{"compound": "Mo3AlCN", "space_group": "P-3m1", "method": "r2SCAN", "volume of the unit cell (12 atoms) [Å³]": 144.6}
{"compound": "zinc blende GaP", "method": "r2SCAN", "conventional cell volume [Å³]": 164.5, "number of atoms in the cell": 8, "volume per atom [Å³]": 20.56}
{"compound": "SnSSe", "space_group": "Imma", "method": "PBE", "cell volume V [Å³]": 630.4, "number of atoms in the cell": 24, "volume per atom [Å³]": 26.27}
{"compound": "BaPd2Sb", "space_group": "Pnma", "method": "r2SCAN", "unit cell volume (16 atoms) [Å³]": 387.7}
{"compound": "CoNi2Cu3Sn6", "space_group": "R-3", "method": "PBEsol", "volume of the conventional unit cell (hexagonal axes, Z = 3) [Å³]": 625.3}
{"compound": "Ba2GaSe3", "space_group": "C2", "method": "r2SCAN", "cell volume V (24 atoms) [Å³]": 769.4}
{"compound": "PbSnCSe", "space_group": "P3m1", "method": "rev-vdW-DF2", "unit cell volume (Z = 1) [Å³]": 100.7, "volume per atom [Å³]": 25.17}
{"compound": "zinc blende AlN", "method": "r2SCAN", "unit cell volume [Å³]": 83.44, "number of atoms in the cell": 8}
{"compound": "Cd4Te3S", "space_group": "Pm-3m", "method": "r2SCAN", "volume of the conventional unit cell [Å³]": 210.8, "number of atoms in the cell": 8}
{"compound": "In4Ga2P3As3", "space_group": "Cm", "method": "PET-OMat-S+D3(BJ) (machine-learned potential)", "conventional cell volume (Z = 2) [Å³]": 602.3, "volume per atom [Å³]": 25.10}
{"compound": "Zn4SSeTe2", "space_group": "Amm2", "method": "SevenNet-l3i5 (machine-learned potential)", "cell volume [Å³]": 410.2, "number of formula units Z": 2, "volume per atom [Å³]": 25.64}
{"compound": "CsW2O6", "space_group": "Fd-3m", "method": "r2SCAN", "unit-cell volume (Z = 8) [Å³]": 1103}
{"compound": "HgCdSe2", "space_group": "P3m1", "method": "PBEsol+D3(BJ)", "unit cell volume [Å³]": 111.0, "number of atoms in the cell": 4}
{"compound": "marcasite FeTe2", "space_group": "Pnnm", "method": "PBE", "unit cell volume (Z = 2) [Å³]": 128.1}
{"compound": "SrMgS2", "space_group": "R-3m", "method": "PBEsol", "unit-cell volume (hexagonal axes, 12 atoms) [Å³]": 260.9}
{"compound": "Mo3SeI4", "space_group": "C2/m", "method": "r2SCAN", "cell volume [Å³]": 1169, "number of formula units Z": 4, "volume per atom [Å³]": 36.54}
{"compound": "Lu2NBi", "space_group": "P4/nmm", "method": "SevenNet-l3i5 (machine-learned potential)", "unit cell volume (8 atoms) [Å³]": 174.9}
{"compound": "UZrC2", "space_group": "R-3m", "method": "r2SCAN", "unit cell volume (hexagonal axes) [Å³]": 171.7, "number of atoms in the cell": 12, "volume per atom [Å³]": 14.31}
{"compound": "MgCd2SeTe2", "space_group": "Cm", "method": "MACE-MPA-0+D3(BJ) (machine-learned potential)", "unit cell volume (12 atoms) [Å³]": 384.8}
{"compound": "NiAsS", "space_group": "P213", "method": "r2SCAN", "unit cell volume (12 atoms) [Å³]": 184.3}
{"compound": "BaF2", "space_group": "P-62m", "method": "HSE06", "volume of the conventional unit cell [Å³]": 161.2, "number of formula units Z": 3}
{"compound": "ZrTa2", "space_group": "P63/mmc", "method": "EAM (force field)", "unit-cell volume (Z = 4) [Å³]": 243.3, "volume per atom [Å³]": 20.27}
{"compound": "La2O2ClBr", "space_group": "P4mm", "method": "SOGGA", "conventional cell volume [Å³]": 117.6, "number of atoms in the cell": 6}
{"compound": "orthorhombic VIr", "method": "PBEsol", "volume of the conventional unit cell [Å³]": 106.9, "number of atoms in the cell": 8, "volume per atom [Å³]": 13.36}